Within DFT-HSE06, TaNbS4 (space group I41md) is found to have a conventional cell volume of 481.5 Å³ and a number of formula units Z of 4. Within DFT-HSE06, ScMg2Cu2 (space group P-1) is found to have a conventional cell volume (Z = 1) of 94.15 Å³. AsTeSe2 (space group P1) was studied in r2SCAN+D4, where its conventional cell volume (8 atoms) equals 269.0 Å³ and its volume per atom equals 33.62 Å³. Sr2ZrHfO6 (space group P4/mmm) was studied in SevenNet-0 (machine-learned potential), where its conventional cell volume equals 145.0 Å³, its number of formula units Z equals 1 and its volume per atom equals 14.50 Å³. InN was studied in DFT-PBEsol, where its conventional cell volume (Z = 2) equals 61.99 Å³. Within DFT-PBEsol, CsLiGa2S4 (space group I-4) is found to have a conventional cell volume of 393.7 Å³ and a number of atoms in the cell of 16. ZrSiTe (space group P4/nmm) was studied in DFT-PBEsol, where its conventional cell volume equals 123.5 Å³ and its number of formula units Z equals 2. rutile GeO2 (space group P42/mnm) was studied in PET-OMAD-S (machine-learned potential), where its conventional cell volume (6 atoms) equals 56.51 Å³. Ce2NiGa10 (space group I4/mmm) was studied in DFT-r2SCAN, where its conventional cell volume (Z = 2) equals 484.4 Å³ and its volume per atom equals 18.63 Å³. NaK2OCl (space group P4/mbm) was studied in DFT-r2SCAN (remark: doubtful), where its conventional cell volume equals 240.2 Å³ and its number of atoms in the cell equals 10. PdFe (space group P-3m1) was studied in DFT-PBEsol, where its conventional cell volume equals 53.07 Å³ and its number of atoms in the cell equals 4. KAlTi2O6 (space group C2/c) was studied in MACE-MPA-0 (machine-learned potential), where its conventional cell volume (Z = 4) equals 613.3 Å³ and its volume per atom equals 15.33 Å³. FePt2Pd2Ni3 (space group P2/m) was studied in DFT-r2SCAN, where its conventional cell volume (8 atoms) equals 107.1 Å³. stishovite (SiO2) (space group P42/mnm) was studied in BKS (force field), where its conventional cell volume (6 atoms) equals 45.75 Å³. CuAuAg7 (space group P312) was studied in DFT-PBEsol, where its conventional cell volume (Z = 1) equals 145.2 Å³. LiTiRuAs (space group F-43m) was studied in DFT-PBEsol, where its conventional cell volume equals 212.2 Å³ and its number of atoms in the cell equals 16.